Computed values

We ran r²SCAN on Mn<sub>4</sub>Co<sub>8</sub>Ge<sub>3</sub>P (space group I4/mmm, #139) and found that its unit cell volume (Z = 2) is 362.2 Å³.

When SnTe<sub>2</sub>S<sub>6</sub> (space group Pa-3, #205) is calculated with r2SCAN+rVV10, the unit cell volume (36 atoms) is 1006 Å³.

When Ni4Pt2Si3 (space group Amm2) is calculated with r²SCAN, the unit cell volume is 224.7 Å³ and the number of formula units Z is 2.

When La<sub>2</sub>Fe (space group P4<sub>2</sub>/mnm, #136) is calculated with GGA-PBE, the unit cell volume (Z = 2) is 177.1 Å³.

When ScCuAlSn (space group Pmmm, #47) is calculated with GGA-PBEsol, the unit cell volume is 69.58 Å³ and the number of atoms in the cell is 4.

We ran r²SCAN on PbMg4S3Se2 (space group C2/m) and found that its unit cell volume (20 atoms) is 414.6 Å³ and its volume per atom is 20.73 Å³.

When Na3BrI2 (space group Imm2) is calculated with MS-PBEl, the unit cell volume is 523.2 Å³ and the number of atoms in the cell is 12.

When CaSi2 (space group I41/amd) is calculated with LDA, the unit cell volume (Z = 4) is 233.2 Å³.

We ran MEAM (force field) on Mn<sub>2</sub>Fe<sub>3</sub> (space group C2/m, #12) and found that its unit cell volume is 119.5 Å³ and its number of atoms in the cell is 10.

When CaRh6SiAs3 (space group P-6m2) is calculated with r²SCAN, the unit cell volume is 166.9 Å³, the number of formula units Z is 1 and the volume per atom is 15.17 Å³.

We ran r2SCAN+rVV10 on ScSb<sub>3</sub>Te<sub>6</sub> (space group P2<sub>1</sub>/m, #11) and found that its unit cell volume is 649.6 Å³ and its number of formula units Z is 2.

When K<sub>2</sub>ZrAs<sub>2</sub>Se<sub>6</sub> (space group P-3, #147) is calculated with r2SCAN+rVV10, the unit cell volume (Z = 1) is 315.0 Å³.

We ran GGA-PBEsol on MgSn<sub>2</sub>Zn<sub>2</sub>O<sub>5</sub> (space group R3m, #160) and found that its unit cell volume (hexagonal axes) is 421.4 Å³, its number of atoms in the cell is 30 and its volume per atom is 14.05 Å³.

We ran r²SCAN on Ga<sub>2</sub>GeO<sub>5</sub> (space group Cmcm, #63) and found that its unit cell volume is 342.1 Å³, its number of atoms in the cell is 32 and its volume per atom is 10.69 Å³.

We ran r²SCAN on W<sub>2</sub>FeB<sub>2</sub> (space group P4/mbm, #127) and found that its unit cell volume (Z = 2) is 105.2 Å³.

We ran PET-MAD-S 1.6 (machine-learned potential) on RbNa<sub>5</sub>S<sub>6</sub> (space group Amm2, #38) and found that its unit cell volume is 588.0 Å³ and its number of atoms in the cell is 24.

We ran LAK on TaW (space group Cmmm, #65) and found that its unit cell volume (Z = 2) is 70.14 Å³.

When HfMoSi (space group P-62m, #189) is calculated with GGA-PBEsol, the unit cell volume (Z = 3) is 145.1 Å³.

We ran PET-MAD-S 1.6 (machine-learned potential) on AgSn2Bi3 (space group Cc) and found that its unit cell volume (24 atoms) is 902.1 Å³.

When YbFCl (space group P4/nmm, #129) is calculated with GGA-PBEsol (remark: doubtful: two programs disagree under PBEsol), the unit cell volume is 91.71 Å³ and the number of formula units Z is 2.

We ran r2SCAN+rVV10 on Tl<sub>3</sub>AsS<sub>4</sub> fangite and found that its unit cell volume is 870.4 Å³ and its number of formula units Z is 4.

When HfTaCN (space group P3m1, #156) is calculated with rev-vdW-DF2, the unit cell volume (4 atoms) is 45.03 Å³.

We ran LDA on Pb4S2SeTe (space group C2/m) and found that its unit cell volume is 444.2 Å³, its number of formula units Z is 2 and its volume per atom is 27.76 Å³.

When PbZnSe<sub>2</sub> (space group I-42d, #122) is calculated with GGA-PBEsol (remark: doubtful: it relaxed to a cell whose proportions differ from the given one's by over 8%), the unit cell volume (16 atoms) is 409.6 Å³ and the volume per atom is 25.60 Å³.